DFT results

Crystal	Symmetry	Method	Result
fluorite-type NbH2	-	MACE-MPA-0 (machine-learned potential)	volume of the unit cell (Z = 4) 94.37 Å³
Ti	Im-3m	HSE06 hybrid DFT	unit cell volume 34.41 Å³; number of atoms in the cell 2
LaBiSnS5	P21/m	r²SCAN+rVV10	unit cell volume 376.8 Å³; number of atoms in the cell 16
spinel CdIn2O4	Fd-3m	vdW-DF3-opt2	volume of the conventional unit cell 787.9 Å³; number of atoms in the cell 56
Ti6NbSb	#38	r2SCAN meta-GGA	volume of the unit cell (Z = 2) 284.0 Å³; volume per atom 17.75 Å³
Nb2RuAl3	#194	HISS	conventional cell volume 182.1 Å³; number of atoms in the cell 12; volume per atom 15.18 Å³
Ta5B3	#140	r2SCAN meta-GGA	cell volume V (32 atoms) 420.2 Å³
ZnPb4SSe4	#107	PET-MAD-S 1.6 (machine-learned potential)	cell volume V 553.9 Å³; number of atoms in the cell 20; volume per atom 27.70 Å³
CrMoCN	#156	GGA-PBEsol	unit cell volume 43.56 Å³; number of formula units Z 1
Li2InAl	#225	GGA-PBE	unit cell volume 280.4 Å³; number of atoms in the cell 16; volume per atom 17.52 Å³
Rb4SnS4	#218	HSE06 hybrid DFT	conventional cell volume 2503 Å³; number of formula units Z 8
NiZn8	#139	SOGGA	volume of the conventional unit cell (Z = 2) 235.2 Å³; volume per atom 13.07 Å³